Computed values

We ran r²SCAN+U+rVV10 on α-CrF$_4$ and found that its Cv (T = 50 K) is 20.0 J/(mol K), its Cv (T = 100 K) is 47.0 J/(mol K), its Cv (T = 200 K) is 80.0 J/(mol K), its Cv (T = 298 K) is 97.5 J/(mol K), its Cv (T = 600 K) is 116.0 J/(mol K) and its Cv (T = 1000 K) is 121.5 J/(mol K). We ran DFT (r2SCAN) on CrSrO$_4$ in I4$_1$/a and found that its Cv (T = 50 K) is 25.2 J/(mol K), its Cv (T = 100 K) is 57.6 J/(mol K), its Cv (T = 200 K) is 92.4 J/(mol K), its Cv (T = 298 K) is 110.4 J/(mol K), its Cv (T = 600 K) is 135.0 J/(mol K) and its Cv (T = 1000 K) is 144.0 J/(mol K). When SnCs$_2$Se$_3$ in C2/m is calculated with r²SCAN+rVV10, the Cv (T = 50 K) is 90.6 J/(mol K), the Cv (T = 100 K) is 122.4 J/(mol K), the Cv (T = 200 K) is 141.0 J/(mol K), the Cv (T = 298 K) is 145.2 J/(mol K), the Cv (T = 600 K) is 148.8 J/(mol K) and the Cv (T = 1000 K) is 149.4 J/(mol K). When Sr$_3$SeS$_2$ in P-3m1 is calculated with r²SCAN+rVV10, the Cv (T = 50 K) is 48.6 J/(mol K), the Cv (T = 100 K) is 103.2 J/(mol K), the Cv (T = 200 K) is 135.0 J/(mol K), the Cv (T = 298 K) is 142.8 J/(mol K), the Cv (T = 600 K) is 147.6 J/(mol K) and the Cv (T = 1000 K) is 148.8 J/(mol K). We ran r²SCAN+U on Mn(HSO4)2 (manganese(II) bisulfate) in P21/c and found that its Cv (T = 50 K) is 46 J/(mol K), its Cv (T = 100 K) is 91 J/(mol K), its Cv (T = 200 K) is 148 J/(mol K), its Cv (T = 298 K) is 190 J/(mol K), its Cv (T = 600 K) is 257 J/(mol K) and its Cv (T = 1000 K) is 289 J/(mol K). We ran r²SCAN+U on Mn3(PO4)2 in P21/c and found that its Cv (T = 50 K) is 38 J/(mol K), its Cv (T = 100 K) is 99 J/(mol K), its Cv (T = 200 K) is 177 J/(mol K), its Cv (T = 298 K) is 222 J/(mol K), its Cv (T = 600 K) is 285 J/(mol K) and its Cv (T = 1000 K) is 308 J/(mol K). We ran r²SCAN+rVV10 on K$_6$IBr$_5$ in C2/m and found that its Cv (T = 50 K) is 173 J/(mol K), its Cv (T = 100 K) is 254 J/(mol K), its Cv (T = 200 K) is 287 J/(mol K), its Cv (T = 298 K) is 294 J/(mol K), its Cv (T = 600 K) is 298 J/(mol K) and its Cv (T = 1000 K) is 299 J/(mol K). When MoMn2P12 in C2/c is calculated with DFT (r2SCAN), the Cv (T = 50 K) is 16 J/(mol K), the Cv (T = 100 K) is 98 J/(mol K), the Cv (T = 200 K) is 238 J/(mol K), the Cv (T = 298 K) is 300 J/(mol K), the Cv (T = 600 K) is 354 J/(mol K) and the Cv (T = 1000 K) is 366 J/(mol K). When K2MnS2 in Ibam is calculated with r²SCAN+rVV10, the Cv (T = 50 K) is 40.5 J/(mol K), the Cv (T = 100 K) is 81.0 J/(mol K), the Cv (T = 200 K) is 109.5 J/(mol K), the Cv (T = 298 K) is 117.5 J/(mol K), the Cv (T = 600 K) is 123.0 J/(mol K) and the Cv (T = 1000 K) is 124.0 J/(mol K). When BiInBa$_2$O in P2$_1$/m is calculated with r²SCAN+rVV10, the Cv (T = 50 K) is 64.5 J/(mol K), the Cv (T = 100 K) is 94.0 J/(mol K), the Cv (T = 200 K) is 113.0 J/(mol K), the Cv (T = 298 K) is 119.0 J/(mol K), the Cv (T = 600 K) is 123.0 J/(mol K) and the Cv (T = 1000 K) is 124.0 J/(mol K). We ran r²SCAN+rVV10 on MgZnSe2 in Pmc21 and found that its Cv (T = 50 K) is 31.2 J/(mol K), its Cv (T = 100 K) is 61.2 J/(mol K), its Cv (T = 200 K) is 86.0 J/(mol K), its Cv (T = 298 K) is 92.8 J/(mol K), its Cv (T = 600 K) is 98.0 J/(mol K) and its Cv (T = 1000 K) is 99.2 J/(mol K). When Sr4CrTaO8 in Cmmm is calculated with r²SCAN+U, the Cv (T = 50 K) is 56 J/(mol K), the Cv (T = 100 K) is 141 J/(mol K), the Cv (T = 200 K) is 239 J/(mol K), the Cv (T = 298 K) is 284 J/(mol K), the Cv (T = 600 K) is 329 J/(mol K) and the Cv (T = 1000 K) is 342 J/(mol K). When ScInP$_2$O$_8$ in I-4m2 is calculated with DFT (r2SCAN), the Cv (T = 50 K) is 19 J/(mol K), the Cv (T = 100 K) is 72 J/(mol K), the Cv (T = 200 K) is 150 J/(mol K), the Cv (T = 298 K) is 196 J/(mol K), the Cv (T = 600 K) is 259 J/(mol K) and the Cv (T = 1000 K) is 283 J/(mol K). When La3Ni4Ge4 in Immm is calculated with DFT (r2SCAN), the Cv (T = 50 K) is 104 J/(mol K), the Cv (T = 100 K) is 197 J/(mol K), the Cv (T = 200 K) is 251 J/(mol K), the Cv (T = 298 K) is 263 J/(mol K), the Cv (T = 600 K) is 272 J/(mol K) and the Cv (T = 1000 K) is 273 J/(mol K). When RhCaTeO$_6$ in P312 is calculated with DFT (r2SCAN), the Cv (T = 50 K) is 20.7 J/(mol K), the Cv (T = 100 K) is 62.1 J/(mol K), the Cv (T = 200 K) is 126.9 J/(mol K), the Cv (T = 298 K) is 165.6 J/(mol K), the Cv (T = 600 K) is 206.1 J/(mol K) and the Cv (T = 1000 K) is 217.8 J/(mol K). When CaSiP$_2$ in P4$_1$2$_1$2 is calculated with DFT (r2SCAN), the Cv (T = 50 K) is 16.4 J/(mol K), the Cv (T = 100 K) is 44.0 J/(mol K), the Cv (T = 200 K) is 73.6 J/(mol K), the Cv (T = 298 K) is 85.6 J/(mol K), the Cv (T = 600 K) is 96.0 J/(mol K) and the Cv (T = 1000 K) is 98.4 J/(mol K). We ran r²SCAN+U on Cr$_2$O$_5$P in C2/c and found that its Cv (T = 50 K) is 15.2 J/(mol K), its Cv (T = 100 K) is 48.8 J/(mol K), its Cv (T = 200 K) is 102.4 J/(mol K), its Cv (T = 298 K) is 133.6 J/(mol K), its Cv (T = 600 K) is 175.2 J/(mol K) and its Cv (T = 1000 K) is 189.6 J/(mol K). When Cs2MgH4 in Pnma is calculated with DFT (r2SCAN), the Cv (T = 50 K) is 50.4 J/(mol K), the Cv (T = 100 K) is 72.8 J/(mol K), the Cv (T = 200 K) is 100.1 J/(mol K), the Cv (T = 298 K) is 118.3 J/(mol K), the Cv (T = 600 K) is 149.8 J/(mol K) and the Cv (T = 1000 K) is 163.8 J/(mol K). We ran DFT (r2SCAN) on PtCdSr$_3$O$_6$ in R-3c and found that its Cv (T = 50 K) is 47 J/(mol K), its Cv (T = 100 K) is 116 J/(mol K), its Cv (T = 200 K) is 194 J/(mol K), its Cv (T = 298 K) is 229 J/(mol K), its Cv (T = 600 K) is 261 J/(mol K) and its Cv (T = 1000 K) is 270 J/(mol K). When Zn(BF4)2 (zinc fluoborate) in C2/c is calculated with r²SCAN+rVV10, the Cv (T = 50 K) is 48 J/(mol K), the Cv (T = 100 K) is 94 J/(mol K), the Cv (T = 200 K) is 152 J/(mol K), the Cv (T = 298 K) is 188 J/(mol K), the Cv (T = 600 K) is 241 J/(mol K) and the Cv (T = 1000 K) is 261 J/(mol K). We ran r²SCAN+rVV10 on ZnC$_2$O$_4$N$_4$H$_6$ in Pc and found that its Cv (T = 50 K) is 36 J/(mol K), its Cv (T = 100 K) is 83 J/(mol K), its Cv (T = 200 K) is 141 J/(mol K), its Cv (T = 298 K) is 185 J/(mol K), its Cv (T = 600 K) is 279 J/(mol K) and its Cv (T = 1000 K) is 338 J/(mol K). We ran DFT (r2SCAN) on CaAu2(SO4)4 in C2/m and found that its Cv (T = 50 K) is 76 J/(mol K), its Cv (T = 100 K) is 168 J/(mol K), its Cv (T = 200 K) is 288 J/(mol K), its Cv (T = 298 K) is 368 J/(mol K), its Cv (T = 600 K) is 490 J/(mol K) and its Cv (T = 1000 K) is 538 J/(mol K). We ran r²SCAN+rVV10 on In$_2$Sr$_3$As$_4$ in C2/c and found that its Cv (T = 50 K) is 98.1 J/(mol K), its Cv (T = 100 K) is 170.1 J/(mol K), its Cv (T = 200 K) is 207.9 J/(mol K), its Cv (T = 298 K) is 216.9 J/(mol K), its Cv (T = 600 K) is 222.3 J/(mol K) and its Cv (T = 1000 K) is 224.1 J/(mol K). When TiMg$_4$N$_4$ in P-1 is calculated with DFT (r2SCAN), the Cv (T = 50 K) is 8.1 J/(mol K), the Cv (T = 100 K) is 46.8 J/(mol K), the Cv (T = 200 K) is 122.4 J/(mol K), the Cv (T = 298 K) is 163.8 J/(mol K), the Cv (T = 600 K) is 206.1 J/(mol K) and the Cv (T = 1000 K) is 216.9 J/(mol K).